{"formula": "LuAlTa2Se8", "sg": "Cm", "xc": "PBEsol", "unit cell volume [Å³]": 619.5, "number of formula units Z": 2}
{"formula": "In2GaP3", "sg": "I-4m2", "xc": "PBEsol", "unit cell volume [Å³]": 282.5, "number of formula units Z": 2}
{"formula": "Pt3RhO5", "sg": "P42/m", "xc": "r2SCAN", "unit cell volume (Z = 2) [Å³]": 224.3, "volume per atom [Å³]": 12.46}
{"formula": "Mo6C5 (molybdenum carbide)", "sg": "C2/m", "xc": "LAK", "unit cell volume (22 atoms) [Å³]": 257.1}
{"formula": "Na3HF2", "sg": "Immm", "xc": "r2SCAN", "unit cell volume [Å³]": 150.8, "number of formula units Z": 2}
{"formula": "Ni3Cd intermetallic", "sg": "Pmm2", "xc": "r2SCAN", "remark": "doubtful", "unit cell volume [Å³]": 50.85, "number of atoms in the cell": 4}
{"formula": "Fe2Ir5Si (iron iridium silicide)", "sg": "Pbam", "xc": "PBEsol", "remark": "not the ground state", "unit cell volume [Å³]": 211.2, "number of formula units Z": 2, "volume per atom [Å³]": 13.20}
{"formula": "phosphorus trioxide", "sg": "Fd-3m", "xc": "rev-vdW-DF2", "unit cell volume (Z = 16) [Å³]": 1328}
{"formula": "TiCo6Si5Ge", "sg": "P-6m2", "xc": "PET-OMat-S (machine-learned potential)", "unit cell volume [Å³]": 155.3, "number of atoms in the cell": 13}
{"formula": "Ta2NbB2 (tantalum niobium boride)", "sg": "P4/mbm", "xc": "PBE", "unit cell volume (10 atoms) [Å³]": 127.1}
{"formula": "CoGa4 intermetallic", "sg": "R-3m", "xc": "r2SCAN", "unit cell volume (hexagonal axes, 15 atoms) [Å³]": 248.4}
{"formula": "Ce2SnPbO6 (cerium tin lead oxide)", "sg": "R3", "xc": "MACE-MPA-0+D3(BJ) (machine-learned potential)", "unit cell volume (hexagonal axes, 30 atoms) [Å³]": 498.6}
{"formula": "Rb2CsTcO4 (rubidium cesium technetium oxide)", "sg": "I-4", "xc": "r2SCAN", "unit cell volume (16 atoms) [Å³]": 358.2}
{"formula": "ZnCdSn2O6", "sg": "R3", "xc": "MACE-MPA-0 (machine-learned potential)", "unit cell volume (hexagonal axes) [Å³]": 369.3, "number of formula units Z": 3}
{"formula": "fluorite magnesium fluoride", "xc": "PET-OMat-S+D3(BJ) (machine-learned potential)", "unit cell volume [Å³]": 122.0, "number of formula units Z": 4}
{"formula": "Ta2SnVS8 (tantalum tin vanadium sulfide)", "sg": "Pmm2", "xc": "r²SCAN+D3(BJ)", "unit cell volume [Å³]": 242.3, "number of formula units Z": 1}
{"formula": "Be2NiPdO6 (beryllium nickel palladium oxide)", "sg": "R3", "xc": "r2SCAN", "unit cell volume (hexagonal axes, Z = 3) [Å³]": 267.1}
{"formula": "LiAg2UCl8 (lithium silver uranium chloride)", "sg": "P2/m", "xc": "r²SCAN+rVV10", "unit cell volume [Å³]": 296.2, "number of formula units Z": 1, "volume per atom [Å³]": 24.68}
{"formula": "Ta3SnB2", "sg": "P63/mmc", "xc": "r2SCAN", "unit cell volume [Å³]": 177.5, "number of formula units Z": 2}
{"formula": "Ga2Al3As5 (gallium aluminum arsenide)", "sg": "I-4m2", "xc": "HISS", "unit cell volume [Å³]": 451.3, "number of formula units Z": 2}
{"formula": "CsTeF5", "sg": "Pnma", "xc": "r²SCAN+rVV10", "unit cell volume (28 atoms) [Å³]": 527.8}
{"formula": "Cs2SnTe2Se", "sg": "C2/m", "xc": "r²SCAN+rVV10", "unit cell volume [Å³]": 1062, "number of atoms in the cell": 24}
{"formula": "WGeSi", "sg": "I4mm", "xc": "PBE", "unit cell volume [Å³]": 87.30, "number of atoms in the cell": 6, "volume per atom [Å³]": 14.55}
{"formula": "Ca2BiScO6 (calcium bismuth scandium oxide)", "sg": "P21/c", "xc": "r²SCAN+rVV10", "unit cell volume [Å³]": 254.8, "number of formula units Z": 2}